{"compound": "Mg2InPN4", "space_group": "Pmn21", "system": "Zn on In's site, in equilibrium with the phases into which the crystal would decompose", "method": "r2SCAN with HSE06 band edges", "remark": "further charges may be stable", "formation energy (E_F = E_g/2) [eV]": 0.73}
{"compound": "Na3SbO3", "space_group": "I-43m", "system": "substitutional Ce impurity at the Na site (Ce_Na), at the chemical potential limit most favorable to the defect", "method": "r2SCAN with HSE06 band edges", "formation energy (E_F = E_g/2) [eV]": 2.89}
{"compound": "ordered Mg0.75Zn0.25Te", "space_group": "P-43m", "system": "Te monovacancy (V_Te), at the chemical potential limit most favorable to the defect", "method": "r2SCAN+rVV10 with HSE06 band edges", "formation energy (E_F = E_g/2) [eV]": 2.74}
{"compound": "ferroelectric orthorhombic ZrO2", "system": "H at an interstitial site (H_i), at the chemical potential limit most favorable to the defect", "method": "r2SCAN with HSE06 band edges", "formation energy (E_F = E_g/2) [eV]": 0.87}
{"compound": "CuBiOSe", "space_group": "P4/nmm", "system": "Se monovacancy (V_Se), at the chemical potential limit most favorable to the defect", "method": "r2SCAN with HSE06 band edges", "remark": "further charges may be stable", "formation energy (E_F = E_g/2) [eV]": 1.71}
{"compound": "Cu2SiO3", "space_group": "Imm2", "system": "O monovacancy (V_O), 4d site at (0, 0.13, 0.25), at the chemical potential limit giving the lowest defect formation energy", "method": "r2SCAN with HSE06 band edges", "remark": "further charges may be stable; By its imaginary polar vibration the perfect crystal would distort at 0 K, and these numbers are for the undistorted form", "formation energy (E_F = E_g/2) [eV]": 1.82}
{"compound": "VNaO2F2", "space_group": "P21", "system": "O monovacancy (v_O), 2a site at x = 0.22, y = 0.04, z = 0.56, growth conditions giving the lowest defect formation energy", "method": "r2SCAN with HSE06 band edges", "remark": "further charges may be stable", "formation energy (E_F = E_g/2) [eV]": -0.76}
{"compound": "InCdAsS", "space_group": "R3m", "system": "Cd-on-In antisite (Cd_In), at the chemical potential limit most favorable to the defect", "method": "r2SCAN+rVV10 with HSE06 band edges", "formation energy (E_F = E_g/2) [eV]": 0.59}
{"compound": "W2Ag2O7", "space_group": "P-1", "system": "substitutional Sr impurity at the Ag site (Sr_Ag), 2i site at (0.22, 0.83, 0.54), in equilibrium with the host's decomposition products", "method": "r2SCAN with HSE06 band edges", "remark": "further charges may be stable", "formation energy (E_F = E_g/2) [eV]": 1.36}
{"compound": "rock salt MgSe", "system": "Mg monovacancy (V_Mg), at the chemical potential limit most favorable to the defect", "method": "r2SCAN with HSE06 band edges", "formation energy (E_F = E_g/2) [eV]": 0.45}
{"compound": "kesterite-type SnZnCu2S4", "system": "substitutional Mg impurity at the Cu site (Mg_Cu), 2c site (0, 0.5, 0.25), most favorable growth conditions for this defect", "method": "r2SCAN with HSE06 band edges", "remark": "further charges may be stable", "formation energy (E_F = E_g/2) [eV]": 0.53}
{"compound": "AgInGeTe4", "space_group": "I-4", "system": "Mg on In's site, in the growth that favours it most", "method": "r2SCAN+rVV10 with HSE06 band edges", "formation energy (E_F = E_g/2) [eV]": 0.19}
{"compound": "Al2CuAgS4", "space_group": "I-42m", "system": "substitutional Sr impurity at the Ag site (Sr_Ag), at the chemical potential limit most favorable to the defect", "method": "r2SCAN with HSE06 band edges", "formation energy (E_F = E_g/2) [eV]": 2.44}
{"compound": "Lu2Si2O7", "space_group": "C2/m", "system": "substitutional Ho impurity at the Lu site (Ho_Lu), at the chemical potential limit most favorable to the defect", "method": "r2SCAN with HSE06 band edges", "formation energy (E_F = E_g/2) [eV]": 0.03}
{"compound": "AlSiP3", "space_group": "Pnma", "system": "substitutional As impurity at the P site (As_P), 4c site (0.11, 0.25, 0.09), most favorable growth conditions for this defect", "method": "r2SCAN with HSE06 band edges", "formation energy (E_F = E_g/2) [eV]": 0.14}
{"compound": "ilmenite-type MgGeO3", "system": "Mg monovacancy (V_Mg), at the chemical potential limit most favorable to the defect", "method": "r2SCAN with HSE06 band edges", "remark": "further charges may be stable", "formation energy (E_F = E_g/2) [eV]": 2.00}